Calculated properties

FeSbO2F2 (space group C2/c), (11-1) slab, outermost layer F, subsurface Sb by r2SCAN+U => local moment on the iron atoms nearest the surface 3.92 μ_B
SrCo2Ge2 (space group I4/mmm), (103) slab, outermost layer Co, subsurface Ge by r²SCAN => local moment on the cobalt atoms nearest the surface 1.72 μ_B
U2Pt2In (space group P4/mbm), (201) surface, ending in Pt over U by r²SCAN => local moment on the uranium atoms nearest the surface 2.45 μ_B
Gd4Hf3O12 (space group P-1), (01-2) slab, outermost layer 2 O, subsurface O by r²SCAN => local moment on the gadolinium atoms nearest the surface 6.85 μ_B
gadolinium orthosilicate (Gd2SiO5) (space group C2/c), (001) slab, outermost layer Gd, subsurface O by r²SCAN => local moment on the gadolinium atoms nearest the surface 6.80 μ_B
GdMg3 (space group Fm-3m), (111) slab, outermost layer half a plane of Mg, subsurface Mg and Gd by r²SCAN => local moment on the gadolinium atoms nearest the surface 7.42 μ_B
CoIr3 (space group I4/mmm), (101) slab, outermost layer half a plane of Co, subsurface Ir by r²SCAN => local moment on the cobalt atoms nearest the surface 2.20 μ_B
BaSrMnSe3 (space group Pnma), (100) surface, ending in Sr over Se, Ba, Se, Mn and Se by r2SCAN+rVV10 => local moment on the manganese atoms nearest the surface 4.11 μ_B
CuMnVO4 (space group Cmcm), (111) slab, outermost layer half a plane of Mn, subsurface O by r2SCAN+U => local moment on the manganese atoms nearest the surface 3.91 μ_B
Ca2NiRuO6 (space group C2/m), (001) surface, ending in half a plane of Ni over O by r²SCAN => local moment on the nickel atoms nearest the surface 1.35 μ_B
V2Se9 (space group C2/c), (010) slab, outermost layer 3 Se, subsurface 2 Se by r2SCAN+rVV10 => local moment on the vanadium atoms nearest the surface 1.04 μ_B
LiMnVF6 (space group P42nm), (110) slab, outermost layer F, subsurface 2 F by r2SCAN+U => local moment on the manganese atoms nearest the surface 4.18 μ_B, local moment on the vanadium atoms nearest the surface 1.46 μ_B
GaCrNbO6 (space group P42nm), (100) slab, outermost layer 3 O, subsurface GaCrNb by r²SCAN => local moment on the chromium atoms nearest the surface 0.84 μ_B
BaCaCoN2 (space group C2/m), (100) slab, outermost layer N, subsurface Ba by r²SCAN (remark: The ionisation energy lies outside the usual range, so it may be wrong) => local moment on the cobalt atoms nearest the surface 1.58 μ_B
BaNiPdO4 (space group Imma), (110) slab, outermost layer half a plane of Ba, subsurface 2 O by r2SCAN+U => local moment on the nickel atoms nearest the surface 1.61 μ_B
Ba2Mn2As2O (space group C2/m), (001) slab, outermost layer Ba, subsurface As by r²SCAN => local moment on the manganese atoms nearest the surface 3.66 μ_B
Co13Ir2 (space group P-1), (11-2) slab, outermost layer Co13Ir2, subsurface Co13Ir2 by r²SCAN => local moment on the cobalt atoms nearest the surface 2.05 μ_B, local moment on the iridium atoms nearest the surface 0.74 μ_B
perovskite potassium trifluoronickelate (space group Pm-3m), (110) slab, outermost layer half a plane of F, subsurface KNiF by r2SCAN+U => local moment on the nickel atoms nearest the surface 1.68 μ_B
CaMn2Bi2 (space group P21/m), (10-1) slab, outermost layer Bi, subsurface Mn by r²SCAN => local moment on the manganese atoms nearest the surface 4.33 μ_B
CaMn2P2 (space group I4/mmm), (101) slab, outermost layer P, subsurface Mn by r²SCAN => local moment on the manganese atoms nearest the surface 3.85 μ_B
Ba3CaIr2O9 (space group P-3m1), (0001) slab, outermost layer half a plane of Ca, subsurface Ba by r²SCAN => local moment on the iridium atoms nearest the surface 0.77 μ_B
Ba4Sc3O10 (space group I4/mmm), (001) slab, outermost layer O, subsurface Ba by r²SCAN => local moment on the oxygen atoms nearest the surface 0.48 μ_B
CuNi2(PO4)2 (space group P21/c), (011) slab, outermost layer Ni, subsurface half a plane of O and O by r2SCAN+U => local moment on the nickel atoms nearest the surface 1.61 μ_B, local moment on the copper atoms nearest the surface 0.69 μ_B
YbB2 (space group P6/mmm), (10-10) surface, ending in half a plane of Yb over B by r²SCAN => local moment on the ytterbium atoms nearest the surface 0.21 μ_B